GGA-PBEsol gives ZrAuIn in P-43m a mean density of states in a window of roughly ±0.4 eV centred on EF of 0.810 states/eV per atom and an energy difference ΔE with respect to the F-43m ordered configuration of 283.0 meV/atom.
WC gives pyrite-type PtSb2 a mean density of states in a window of roughly ±0.4 eV centred on EF of 0.198 states/eV per atom.
HSE06 hybrid DFT predicts that Sn substituting for Al in GaAlNP in P-4m2 (1 in 8) has a mean density of states in a window of roughly ±0.4 eV centred on EF of 0.056 states/eV per atom.
HISS predicts that a neutral C vacancy (next to 2 Nb, 3 Ta and 1 V) in Ta3NbV2C3 in Cm (27-atom cell) has a mean density of states in a window of roughly ±0.4 eV centred on EF of 0.298 states/eV per atom.
rMS-RPBEl predicts that In at the Si position (In_Si) in CoAl6Si2 in P31m (1 in 12) has a mean density of states in a window of roughly ±0.4 eV centred on EF of 0.262 states/eV per atom.
r2SCAN meta-GGA gives a neutral vacant Si site (Va_Si) (site 4 of 10) in GeSi13C2 in Cm (32-atom cell) (remark: doubtful: a label or description may not fit the structure that was computed) a mean density of states in a window of roughly ±0.4 eV centred on EF of 0.124 states/eV per atom.
r²SCAN+rVV10 gives Pd2AuTl in P42/mmc (at 6 GPa) a mean density of states in a window of roughly ±0.4 eV centred on EF of 0.337 states/eV per atom.
r2SCAN meta-GGA predicts that Sb at the Sn position (Sb_Sn) (site 4 of 4) in Au2InSn3 in P-6m2 (1 in 18) has a mean density of states in a window of roughly ±0.4 eV centred on EF of 0.420 states/eV per atom.
rev-vdW-DF2 gives P at the S position (P_S) (site 2 of 2) in ZrPt2S2Te4 in P3m1 (1 in 8) a mean density of states in a window of roughly ±0.4 eV centred on EF of 0.352 states/eV per atom.
DFT-LDA gives N at the S position (N_S) (site 1 of 2) in In3Se2S2 in R3m (1 in 8) a mean density of states in a window of roughly ±0.4 eV centred on EF of 0.246 states/eV per atom.
TASK predicts that 2H-TaS2 in P63/mmc has a mean density of states in a window of roughly ±0.4 eV centred on EF of 0.586 states/eV per atom.
HSE06 hybrid DFT predicts that Pt at the Pd position (Pt_Pd) in PdAl2 in Fm-3m (6.25% Pt) (remark: doubtful) has a mean density of states in a window of roughly ±0.4 eV centred on EF of 0.286 states/eV per atom.
r2SCAN meta-GGA gives V5Ru3 in Cmmm a mean density of states in a window of roughly ±0.4 eV centred on EF of 0.878 states/eV per atom.
r²SCAN+D3(BJ) gives Sb at the S position (Sb_S) in TiPt2SSe5 in P3m1 (1 in 4) a mean density of states in a window of roughly ±0.4 eV centred on EF of 0.293 states/eV per atom.
GGA-PBEsol predicts that Pb3Ge5 in Pmm2 has a mean density of states in a window of roughly ±0.4 eV centred on EF of 0.216 states/eV per atom.
GGA-PBEsol predicts that Ni13Co2 in C2/m has a mean density of states in a window of roughly ±0.4 eV centred on EF of 1.349 states/eV per atom, a spin polarisation near the Fermi level of -68.15 % and a max. atomic spin moment ms of 1.791 μ_B.
r2SCAN meta-GGA gives Y5S7 in C2/m a mean density of states in a window of roughly ±0.4 eV centred on EF of 0.159 states/eV per atom.
BLYP predicts that Ru substituting for Ti (site 2 of 3) in Ti2S3 in R-3 (1 in 12) has a mean density of states in a window of roughly ±0.4 eV centred on EF of 0.646 states/eV per atom.
HSE06 hybrid DFT gives Zn substituting for Ge (site 2 of 3) in Y2AgNi3Ge4 in C222 (1 in 12) a mean density of states in a window of roughly ±0.4 eV centred on EF of 0.357 states/eV per atom.
GGA-PBEsol gives Ta3WTi2C6 in P-3m1 (+1% uniaxial strain along [11-20]) a mean density of states in a window of roughly ±0.4 eV centred on EF of 0.327 states/eV per atom, an elastic strain energy of 1.653 meV/atom and a uniaxial normal stress (compression negative) of 4.853 GPa.
r2SCAN meta-GGA predicts that a neutral vacant Al site (Va_Al) (site 4 of 8) in IrRh2Al8 in P1 (33-atom cell) has a mean density of states in a window of roughly ±0.4 eV centred on EF of 0.324 states/eV per atom.
r2SCAN meta-GGA predicts that a neutral Al vacancy (site 2 of 3) in La2Cu3ZnAl4 in P-4m2 (30-atom cell) has a mean density of states in a window of roughly ±0.4 eV centred on EF of 0.564 states/eV per atom.
r2SCAN meta-GGA predicts that neutral Al on the Mn site (Al_Mn) (next to 4 Fe and 4 Mn) in Mn2FeAl in F-43m (32-atom cell) has a mean density of states in a window of roughly ±0.4 eV centred on EF of 0.820 states/eV per atom and a spin polarisation near the Fermi level of -48.95 %.
r2SCAN meta-GGA gives VAg5 in P2/m a mean density of states in a window of roughly ±0.4 eV centred on EF of 0.461 states/eV per atom and a max. atomic spin moment ms of 2.759 μ_B.